Simulation summary

Q: What does DFT-r2SCAN give for PdScSn (space group P$\bar{6}$2m) ([0001] axis strained uniaxially by -1%)?
A: The mean transverse strain is 0.331 %.

Q: What does DFT-HSE06 give for O$_{12}$WY$_6$ (space group R$\bar{3}$) ([0001] axis strained uniaxially by -1%)?
A: The mean transverse strain is 0.270 %.

Task: estimate the DFT-r2SCAN result for Al$_4$AsP$_3$ (space group I$\bar{4}$2m) ([001] axis strained uniaxially by -1.2%).
Answer: mean transverse strain 0.399 %

Q: What does DFT-HSE06 give for hexagonal zinc metatitanate ([0001] axis strained uniaxially by -1%)?
A: The mean transverse strain is 0.212 %.

Task: estimate the DFT-r2SCAN result for Br$_5$Rb$_2$V (space group I4mm) ([001] axis strained uniaxially by -2.4%).
Answer: mean transverse strain 0.917 %